DFT results

[AM05] orthorhombic Cu₄Ni₂PtRh in Fmm2 (remark: doubtful: it includes the strain energy of another functional's geometry): energy of mixing from PtNiCu2 and RhNiCu2 in the Pmm2 structure = 0.815 meV/atom